When orthorhombic Sr₂Co₂O₅ in Ima2 is calculated with r²SCANh (remark: in its own antiferromagnetic order), the net moment per formula unit is 0.00 μB.